PET-OMat-S (machine-learned potential) run on tapiolite-(Mn) (manganese tantalate) finished: unit-cell volume (18 atoms) = 220.0 Å³, volume per atom = 12.22 Å³